Br2 Cl4 Tl2 V1 (space group C2/m) by r²SCAN+U+rVV10 → magnitude of the spin contribution to the vanadium magnetic moment in the presence of SOC 1.00 μB
K2 Se3 U1 (space group C2/m) by r²SCAN+rVV10 → magnitude of the spin contribution to the uranium magnetic moment in the presence of SOC 1.91 μB, total spin magnetic moment with spin-orbit coupling 1.89 μB per formula unit
molybdenum triiodide (MoI₃) (space group P6₃/mcm) by r²SCAN+U+rVV10 → magnitude of the spin contribution to the molybdenum magnetic moment in the presence of SOC 2.47 μB
Al2 Ga1 Ni1 Pt2 Ti3 (space group Amm2) by r2SCAN → magnitude of the spin contribution to the titanium magnetic moment in the presence of SOC 0.38 μB, total spin magnetic moment with spin-orbit coupling 0.51 μB per formula unit
Mg1 Pu1 Rh1 Ru1 (space group F-43m) by r2SCAN → magnitude of the spin contribution to the plutonium magnetic moment in the presence of SOC 4.08 μB, magnitude of the spin contribution to the ruthenium magnetic moment in the presence of SOC 0.43 μB, magnitude of the spin contribution to the rhodium magnetic moment in the presence of SOC 0.21 μB, total spin magnetic moment with spin-orbit coupling 3.94 μB per formula unit
Cr1 Mn1 Se3 Tl1 (space group P2₁/m) by r2SCAN → magnitude of the spin contribution to the manganese magnetic moment in the presence of SOC 3.98 μB, magnitude of the spin contribution to the chromium magnetic moment in the presence of SOC 2.91 μB
Am1 F7 Ta1 (space group P2₁/m) by r2SCAN → magnitude of the spin contribution to the americium magnetic moment in the presence of SOC 5.99 μB, total spin magnetic moment with spin-orbit coupling 6.85 μB per formula unit
F2 Fr1 (space group I4/mmm) by r2SCAN → magnitude of the spin contribution to the fluorine magnetic moment in the presence of SOC 0.47 μB
Bi1 Np1 Pd1 (space group F-43m) by r²SCAN+rVV10 → magnitude of the spin contribution to the neptunium magnetic moment in the presence of SOC 3.56 μB
Co1 Ga4 Ir1 Y2 (space group Amm2) by r2SCAN → magnitude of the spin contribution to the cobalt magnetic moment in the presence of SOC 1.09 μB
CsCoPuSe3 (space group Cmcm) by r²SCAN+rVV10 → magnitude of the spin contribution to the cobalt magnetic moment in the presence of SOC 2.25 μB, magnitude of the spin contribution to the plutonium magnetic moment in the presence of SOC 4.37 μB
Ag2 Br9 Cs3 Pu1 (space group P-3m1) by r²SCAN+rVV10 → magnitude of the spin contribution to the plutonium magnetic moment in the presence of SOC 4.12 μB